## amorphous O$_{66.67}$Hf$_{33.33}$, beryllium dopant on a hafnium site, averaged over sites, E$_F$ − E$_v$ = 0, μ(Be) = E(hcp Be) and μ(Hf) = E(hcp Hf) per atom
r²SCAN results
remark: the same calculation in HSE06 failed its lab check; a learned potential made the glass
formation energy (charge 0): 6.55 eV
formation energy (charge -1): 7.96 eV
formation energy (charge -2): 8.61 eV

## LiH, Schottky pair, rock-salt
RPA+ on HSE06's orbitals results
formation energy (far apart and fully charged): 1.89 eV

## amorphous O$_{62.5}$Al$_{25}$Hf$_{12.5}$, nitrogen dopant on an oxygen site, site-averaged, electron reservoir at the VBM and atomic reservoirs of N$_2$ and O$_2$ molecules
r²SCAN results
remark: the same calculation in HSE06 failed its lab check; a learned potential made the glass
formation energy (charge +1): 4.75 eV
formation energy (charge 0): 5.40 eV
formation energy (charge -1): 6.74 eV

## amorphous O$_{71.43}$Ta$_{28.57}$, nitrogen interstitial defect, averaged over sites, E$_F$ = E$_{VBM}$, relative to N$_2$ molecules
r²SCAN results
remark: the same calculation in HSE06 failed its lab check; a learned potential made the glass
formation energy (charge +1): 1.67 eV
formation energy (charge 0): 3.32 eV
formation energy (charge -1): 5.56 eV
formation energy (charge -2): 7.97 eV
formation energy (charge -3): 9.69 eV

## amorphous Al$_{50}$N$_{50}$, yttrium dopant on an aluminum site, averaged over sites, E$_F$ = E$_{VBM}$, μ_Y from hcp Y and μ_Al from fcc Al
r²SCAN results
remark: the same calculation in HSE06 failed its lab check in oxides; a learned potential made the glass
formation energy (charge +1): 0.58 eV
formation energy (charge 0): 0.69 eV
formation energy (charge -1): 3.36 eV